Computed values

At the r2SCAN with HSE06's shift level, non-crystalline HfLaAlTaOx (Hf:La:Al:Ta = 39:26:24:11) (remark: a learned potential made the glass) shows a calculated E_g (Tauc) of 5.238 eV and an index of refraction at 633 nm of 1.995. According to r2SCAN with HSE06's shift, non-crystalline Ge–Sb–Te–Se (26 at.% Ge, 21 at.% Sb, 23 at.% Te and 30 at.% Se) (remark: a learned potential made the glass; this method failed a lab check: Tauc gap, between like materials) has a calculated E_g (Tauc) of 0.719 eV. At the r2SCAN with HSE06's shift level, amorphous Hf59Nb23Al18 oxide (remark: a learned potential made the glass) shows a calculated E_g (Tauc) of 4.397 eV and an index of refraction at 633 nm of 2.107. According to r2SCAN with HSE06's shift, non-crystalline La-Hf-O-N (cation ratio La:Hf = 54:46, N/(N+O) = 0.15) (remark: a learned potential made the glass) has a calculated E_g (Tauc) of 4.01 eV and an index of refraction at 633 nm of 2.170. At the r2SCAN with HSE06's shift level, non-crystalline GePbOx (Ge:Pb = 78:22) (remark: a learned potential made the glass) shows a calculated E_g (Tauc) of 4.033 eV and an index of refraction at 633 nm of 1.828. According to r2SCAN with HSE06's shift, non-crystalline TaZrSiOx (Ta:Zr:Si = 60:32:8) (remark: a learned potential made the glass) has a calculated E_g (Tauc) of 4.854 eV and an index of refraction at 633 nm of 2.064. According to r2SCAN with HSE06's shift, non-crystalline SiAlYOx (Si:Al:Y = 38:32:30) (remark: a learned potential made the glass) has a calculated E_g (Tauc) of 6.210 eV and an index of refraction at 633 nm of 1.708. At the r2SCAN with HSE06's shift level, amorphous Al68Ba32 oxide (remark: a learned potential made the glass) shows a calculated E_g (Tauc) of 5.410 eV and an index of refraction at 633 nm of 1.704.